Sc2PtSi in Amm2, No. 38 by DFT-r2SCAN => unit cell volume 148.7 Å³, number of atoms in the cell 8, volume per atom 18.59 Å³
Ir10NiPd in I4/mmm, No. 139 by DFT-PBEsol => volume of the conventional unit cell 332.5 Å³, number of atoms in the cell 24, volume per atom 13.86 Å³
Tb2VB4 in Ibam, No. 72 by DFT-PBE => unit cell volume 438.8 Å³, number of atoms in the cell 28
LiNdRuSi in P4/nmm, No. 129 by DFT-r2SCAN => unit-cell volume 185.8 Å³, number of atoms in the cell 8